Computed values

Q: What does r2SCAN meta-GGA give for Sc2Cr4Ga3C3 [C2/c]?
A: The magnetic moment is 0.00 μB per atom.

Q: What does r2SCAN meta-GGA give for V2NiSi [P4/mmm]?
A: The magnetic moment is 0.00 μB per atom.

Q: What does DFT-LDA give for RbMnC3N3 [Fm-3m]?
A: The magnetic moment is 0.12 μB per atom.

Q: What does HISS give for NpSn3 [P4/mmm] (+1.5% biaxial strain in the (100) plane, other dimensions held)?
A: The magnetic moment is 0.00 μB per atom.

Task: estimate the r2SCAN+rVV10 result for NaPb4Se5 [Immm].
Answer: magnetic moment 0.00 μB per atom

Task: estimate the r2SCAN+U result for BiMnO4 [Cmcm].
Answer: magnetic moment 0.00 μB per atom

Q: What does r2SCAN meta-GGA give for Co3Al [Pm-3m]?
A: The magnetic moment is 1.14 μB per atom.

Q: What does r2SCAN+rVV10 give for Ba6Ti3O10(O2)2 [C2/c]?
A: The magnetic moment is 0.00 μB per atom.

Task: estimate the r2SCAN meta-GGA result for EuMnPO [Pmc2_1].
Answer: magnetic moment 0.00 μB per atom

Q: What does DFT-LDA give for CaMgVI6 [P312] (+2% biaxial strain in the (0001) plane)?
A: The magnetic moment is 0.33 μB per atom.

Task: estimate the r2SCAN meta-GGA result for Ag3O4 [P21/c].
Answer: magnetic moment 0.09 μB per atom

Task: estimate the r2SCAN meta-GGA result for double perovskite Ba2MgWO6.
Answer: magnetic moment 0.00 μB per atom

Task: estimate the r2SCAN+D4 result for AsTeSe2 [P1].
Answer: magnetic moment 0.00 μB per atom

Task: estimate the r2SCAN meta-GGA result for CuFeCrSe4 [P4_122].
Answer: magnetic moment 0.00 μB per atom

Q: What does r2SCAN+U give for CsLuMnO3 [Cmcm]?
A: The magnetic moment is 0.00 μB per atom.

Q: What does r2SCAN+U give for Ag2NiO3 [P-3m1]?
A: The magnetic moment is 0.00 μB per atom.